DFT results

[PET-OMat-S (machine-learned potential)] chromium phosphide CrP₂ (C2/m): volume of the unit cell = 151.1 Å³, number of atoms in the cell = 12
[r2SCAN] Sr2Ni3IrSn4 (P-4m2): volume of the unit cell (10 atoms) = 210.3 Å³
[PBEsol] Mo₄BSi (P4/mcc): volume of the unit cell (Z = 2) = 156.7 Å³
[PBEsol] calcium manganese oxide CaMn₂O₃ (Cmmm): volume of the unit cell = 139.8 Å³, number of formula units Z = 2
[MEAM (force field)] Mn-Fe compound Mn₂Fe₃ (C2/m): volume of the unit cell (10 atoms) = 120.4 Å³, volume per atom = 12.04 Å³
[MACE-MPA-0 (machine-learned potential)] niobium zirconium oxide NbZr₂O₆ (P-3m1): volume of the unit cell = 100.1 Å³, number of formula units Z = 1
[PET-OMat-S (machine-learned potential)] ZrNb4 (C2/m): volume of the unit cell (10 atoms) = 191.0 Å³, volume per atom = 19.10 Å³
[PET-MAD-S 1.6 (machine-learned potential)] Y-Pd compound YPd (Cmcm): volume of the unit cell (Z = 4) = 179.6 Å³
[r2SCAN] Ca-Ir-Al compound Ca₂Ir₂Al (Immm): volume of the unit cell = 204.9 Å³, number of formula units Z = 2, volume per atom = 20.49 Å³
[r²SCAN+rVV10] La₆SiAs₂Se₃ (C2/m): volume of the unit cell = 697.2 Å³, number of atoms in the cell = 24
[r²SCAN+D3(BJ)-ATM] lanthanum silver indium oxide LaAg₂InO₄ (P-3m1): volume of the unit cell = 136.6 Å³, number of atoms in the cell = 8, volume per atom = 17.07 Å³
[PBEsol] Mn5Ni (P-62m): volume of the unit cell (Z = 1) = 61.58 Å³, volume per atom = 10.26 Å³
[PET-OMAD-S (machine-learned potential)] wurtzite InN (P63mc): volume of the unit cell = 62.12 Å³, number of formula units Z = 2
[PBEsol] Ti₈C₂SeS (C222): volume of the unit cell = 374.2 Å³, number of atoms in the cell = 24
[PET-OMat-S (machine-learned potential)] Sc2Co3Ga (P63/mmc) (remark: doubtful: it relaxed to a cell whose proportions differ from the given one's by over 8%): volume of the unit cell = 171.1 Å³, number of formula units Z = 2
[r2SCAN] zirconium selenide Zr₃Se₄ (C2/m): volume of the unit cell = 320.2 Å³, number of formula units Z = 2
[r2SCAN] scandium zirconium mercury boride Sc₃Zr₄Hg₄B₁₂ (P-3m1): volume of the unit cell = 294.9 Å³, number of atoms in the cell = 23
[rev-vdW-DF2] SbTe (P-3m1): volume of the unit cell (Z = 2) = 129.8 Å³
[r2SCAN] cerium thorium plutonium nitride CeThPu₂N₄ (P2/m): volume of the unit cell (Z = 1) = 129.0 Å³
[HSE06] tetragonal Pt₂Si: volume of the unit cell = 91.80 Å³, number of formula units Z = 2
[r2SCAN] La-Cu-Zn compound La₅Cu₄Zn (P4/mmm): volume of the unit cell = 247.1 Å³, number of formula units Z = 1
[PBE+D3(BJ)] romarchite (SnO): volume of the unit cell = 70.07 Å³, number of formula units Z = 2
[rev-vdW-DF2] tin iodide SnI₄ (P-43m): volume of the unit cell (5 atoms) = 224.5 Å³
[r2SCAN] yttrium tantalum carbide Y₆Ta₅C₁₁ (R-3m): volume of the unit cell (hexagonal axes) = 885.1 Å³, number of formula units Z = 3